DFT results

According to PBE0, rock-salt BaS (space group Fm-3m) has an optical dielectric constant of 4.24. When it is measured, the electronic permittivity is 4.64 (rock-salt).
At the HSE06 level, a complex of aluminum on the germanium site and aluminum on the germanium site in alpha-quartz germanium dioxide (remark: the host may rearrange around Al_Ge–Al_Ge(+1); a lower state of Al_Ge–Al_Ge(+1) may be missing) shows a charge-state transition level (+1/-1) referenced to the VBM of 1.49 eV and a charge-state transition level (+1/-1) under the CBM of 3.98 eV.